HfV<sub>2</sub>Fe<sub>9</sub> (R-3m, #166)
functional: r2SCAN meta-GGA
Fe–Fe nearest-neighbor distance: 2.35 Å
NN V–Fe separation: 2.77 Å
NN Hf–Fe separation: 2.80 Å

AcPtAl<sub>4</sub>Si<sub>2</sub> (P4/mmm, #123)
functional: r2SCAN meta-GGA
Si–Si nearest-neighbor distance: 2.36 Å
NN Pt–Al separation: 2.56 Å
NN Ac–Si separation: 3.31 Å

Sr2FeO4 (P21/c)
functional: r²SCAN+U
NN Fe–O separation: 1.76 Å
NN Sr–O separation: 2.45 Å

CaMgIn6 (P-6m2)
functional: r2SCAN meta-GGA
In–In nearest-neighbor distance: 3.17 Å
NN Ca–In separation: 3.28 Å
NN Mg–In separation: 3.28 Å

Fr<sub>4</sub>CdAs<sub>2</sub> (R-3m, #166)
functional: r²SCAN+rVV10
NN Cd–As separation: 2.48 Å
NN Fr–As separation: 3.62 Å

Sc<sub>4</sub>CoPd<sub>2</sub>Zn (R-3m, #166)
functional: r2SCAN meta-GGA
NN Sc–Co separation: 2.75 Å
NN Sc–Pd separation: 2.79 Å
NN Sc–Zn separation: 2.86 Å

CaAu2BiSb (P21/m)
functional: r²SCAN+rVV10
NN Au–Sb separation: 2.65 Å
NN Au–Bi separation: 2.75 Å
NN Ca–Au separation: 2.98 Å

Fr<sub>2</sub>RbSiF<sub>7</sub> (Cmmm, #65)
functional: r2SCAN meta-GGA
NN Si–F separation: 1.69 Å
NN Fr–F separation: 2.97 Å
NN Rb–F separation: 2.99 Å

Cr<sub>2</sub>C (dichromium carbide) (P-31m, #162)
functional: r2SCAN meta-GGA
NN Cr–C separation: 2.00 Å

ordered TiFeRuGa<sub>0.5</sub>Al<sub>0.5</sub> (P-4m2, #115)
functional: r2SCAN meta-GGA
NN Ru–Al separation: 2.58 Å
NN Ti–Ru separation: 2.58 Å
NN Fe–Ga separation: 2.59 Å
NN Ti–Fe separation: 2.59 Å

Sc<sub>2</sub>VMoO<sub>6</sub> (R3, #146)
functional: r²SCAN+U
NN V–O separation: 2.01 Å
NN Sc–O separation: 2.05 Å
NN Mo–O separation: 2.11 Å

V<sub>2</sub>WZn (P4/mmm, #123)
functional: r2SCAN meta-GGA
NN V–W separation: 2.63 Å
NN V–Zn separation: 2.66 Å